HfSe2I2 [C2/m]
functional: HSE06+D3
ΔE_f: -0.97 eV per atom